{"compound": "CaMn6Ge6", "space_group": "P6/mmm", "method": "r2SCAN meta-GGA", "zz component of the Ca electric-field-gradient tensor in its principal axis system [×10²¹ V/m²]": -1.17, "(Vxx − Vyy)/Vzz at the Ca site": 0.00, "absolute value of eQV_zz/h at the calcium nucleus [MHz]": 1.15, "highest-frequency Ca NQR line [MHz]": 0.246, "zz component of the Mn electric-field-gradient tensor in its principal axis system [×10²¹ V/m²]": -4.75, "(Vxx − Vyy)/Vzz at the Mn site": 0.61}